Calculated properties

Compound, Symmetry, System, Theory, Result
ZnNaKTe2, I-4m2, -, WC, lowest ω_opt(Γ) (< 0 if imaginary) 56.69 cm^-1
AlGa4As2P3, Imm2, -, r2SCAN, "lowest ω_opt(Γ) (< 0 if imaginary) 71.93 cm^-1; average lattice thermal conductivity at 300 K 37.03 W m⁻¹ K⁻¹; κl,avg (300 K, no isotope scattering) 38.10 W m⁻¹ K⁻¹"
B2 W0.5Mo0.5, Pm-3m, (001) in-plane biaxial strain of +2%, SevenNet-0 (machine-learned potential), lowest ω_opt(Γ) (< 0 if imaginary) 89.49 cm^-1
NaYIn2Cl6, R3, -, PET-MAD-S 1.6 (machine-learned potential), lowest ω_opt(Γ) (< 0 if imaginary) 30.40 cm^-1
ordered Ge0.5Si4.5C, Pmm2, -, HSE06, lowest ω_opt(Γ) (< 0 if imaginary) 87.28 cm^-1
SnGaLa2, Amm2, -, PBEsol, lowest ω_opt(Γ) (< 0 if imaginary) 75.28 cm^-1; electron-phonon coupling parameter 0.466; electron MFP at 300 K 2.518 nm
Al3GaAs2Sb2, P3m1, under +2.25% shear between [0001] and [11-20], r2SCAN, lowest ω_opt(Γ) (< 0 if imaginary) 44.61 cm^-1
ScHOSe, P21/m, -, SevenNet-0 (machine-learned potential), lowest ω_opt(Γ) (< 0 if imaginary) 90.97 cm^-1
PbSnGe3Si3, Pm, (001) in-plane biaxial strain of +0.8%, PBEsol, lowest ω_opt(Γ) (< 0 if imaginary) 37.25 cm^-1
GaIn5Rh4Ru2, I4mm, "uniaxial strain ∥ [110]: +3%, transverse dimensions constant", PET-MAD-S 1.6 (machine-learned potential), lowest ω_opt(Γ) (< 0 if imaginary) 55.21 cm^-1
Au2KSbSe4, I-42m, lattice parameters set to KAg2SbSe4 values, HSE06, lowest ω_opt(Γ) (< 0 if imaginary) -54.88 cm^-1
In5N4P, R3m, -, PET-MAD-S 1.6 (machine-learned potential), lowest ω_opt(Γ) (< 0 if imaginary) 40.15 cm^-1
Sc2Pt2Al, Immm, -, PET-OMat-S (machine-learned potential), lowest ω_opt(Γ) (< 0 if imaginary) 90.64 cm^-1
PtZr2S6, P-3m1, "uniaxial strain ∥ [1-100]: +3%, transverse dimensions constant", r2SCAN+D3(BJ), lowest ω_opt(Γ) (< 0 if imaginary) 24.85 cm^-1
ordered In0.25Al0.75As, P3m1, -, SevenNet-l3i5 (machine-learned potential), lowest ω_opt(Γ) (< 0 if imaginary) 46.13 cm^-1
Ga3AgAs2Se2, P-4m2, (110) in-plane biaxial strain of +1.2%, PET-MAD-S 1.6+D3(BJ) (machine-learned potential), lowest ω_opt(Γ) (< 0 if imaginary) 34.11 cm^-1
Ga5InSb6, R3, (0001) in-plane biaxial strain of +1%, PBEsol, lowest ω_opt(Γ) (< 0 if imaginary) 34.97 cm^-1
Ir3In2Al, P4/mmm, "+3.6% biaxial strain in the (001) plane, other dimensions held", r2SCAN, lowest ω_opt(Γ) (< 0 if imaginary) 47.56 cm^-1
CuCeGe, P63/mmc, "(0001) biaxial strain, ε∥ = +1.6%, ε⊥ = 0", PET-OMat-S (machine-learned potential), lowest ω_opt(Γ) (< 0 if imaginary) 53.72 cm^-1
C6H4ClNO2, P1, at 1 GPa, rVV10, lowest ω_opt(Γ) (< 0 if imaginary) 75.75 cm^-1
CuNb5, P4/mmm, -, r2SCAN, lowest ω_opt(Γ) (< 0 if imaginary) 77.67 cm^-1
Hg2MgSe3, Imm2, -, SevenNet-l3i5 (machine-learned potential), lowest ω_opt(Γ) (< 0 if imaginary) 26.07 cm^-1
Ti3SeO5, P31m, -, SevenNet-0+D3(BJ) (machine-learned potential), lowest ω_opt(Γ) (< 0 if imaginary) 73.61 cm^-1
Mg2CdS2Se, Cmc21, -, PET-OMAD-S (machine-learned potential), "lowest ω_opt(Γ) (< 0 if imaginary) 46.74 cm^-1; average lattice thermal conductivity at 300 K 5.044 W m⁻¹ K⁻¹; κl,avg (300 K, no isotope scattering) 5.170 W m⁻¹ K⁻¹"